DFT results

| compound | space group | system | method | remark | result |
|---|---|---|---|---|---|
| Sc2TaPt3 | Immm | - | HSE06 | - | lowest optical phonon at the zone centre (negative if imaginary) 61.62 cm⁻¹ |
| Ca₅Te₃SSe | Cm | fixed Sr₅Te₃SSe cell | r2SCAN | - | lowest optical phonon at the zone centre (negative if imaginary) 48.54 cm⁻¹ |
| MnSrTeO₆ | P312 | - | r2SCAN+U shifted to the HSE06 gap | - | onset of direct absorption at 1 per μm 4.33 eV; calculated onset above band gap 0.08 eV; onset of direct absorption at 10 per μm 4.48 eV; direct absorption at 589 nm 0.00 per μm; efficiency of an ideal solar cell 0.5 μm thick by direct absorption 0.0 % |
| InBaGeF | P4/nmm | - | r2SCAN + SOC | The undoped crystal's own electrons and holes change the coefficient by 10 μV/K or more up to 10²⁰ per cm³ at 300 K, up to 10²¹ at 600 K and up to 10²¹ at 900 K, and the second set's often at heavier doping and lower temperature too. Those values, of which some even have their sign reversed, hang on the overlap, and on giving electrons and holes the same relaxation time. r2SCAN can close a real gap. HSE06 gives these bands no gap | undoped Seebeck coefficient (600 K) 7 μV/K; undoped Seebeck coefficient (900 K) 14 μV/K |
| MgCr2O4 | Fd-3m | at 300 K | r2SCAN+U | - | cubic forces at classical thermal displacements percent of harmonic 14; four phonon percent of heat carrying phonons scattering 4; tunnelling percent of conductivity 1 |
| LiK₃SiO₄ | P2₁/c | - | r2SCAN | - | electrons per atom (filled shells, K 3p) 5.9; band centre from the valence band top (filled shells, K 3p) -12.27 eV; electrons per atom (filled shells, Si 3p) 0.9; band centre from the valence band top (filled shells, Si 3p) -3.08 eV; electrons per atom (filled shells, O 2p) 5.3; band centre from the valence band top (filled shells, O 2p) -1.56 eV |
| Co₄LuB₄ | P4₂/nmc | - | r2SCAN | - | quadrupole coupling size (Co) 19.3 MHz; highest NQR line (Co) 4.09 MHz; field gradient Vzz (B) -0.59 ×10²¹ V/m²; field gradient's asymmetry (B) 0.45; quadrupole coupling size (B) 0.579 MHz; highest NQR line (B) 0.299 MHz |
| MoTaSi | P6̄2m | - | r2SCAN | - | reflectance (450 nm) 55 %; reflectance (550 nm) 59 %; reflectance (633 nm) 55 %; reflectance (650 nm) 55 % |
| Ga₂Ag₂Se₃S | C2 | V_Ga center | r2SCAN with HSE06 band edges | - | transition level above valence band (-1/-3) 1.08 eV; transition level below conduction band (-1/-3) 0.56 eV |
| tungsten triselenide | Pm3̄m | - | HSE06 | - | calculated band gap 0.00 eV |
| Cs2AgYbCl6 | Fm-3m | - | r2SCAN+rVV10 | - | mean electron mass 6.90 m_e |
| CrY₃N₅ | Pnma | ISPIN = 1 | r2SCAN | - | density 5.03 g/cm³; cohesive energy 5.82 eV/atom |